1. HfZrC (Pmn21): PET-OMat-S (machine-learned potential) conventional cell volume (Z = 2) 100.8 Å³, volume per atom 16.81 Å³
2. Co2CrS4 (cobalt chromium sulfide) (Imma): r²SCAN unit cell volume 454.7 Å³, number of formula units Z 4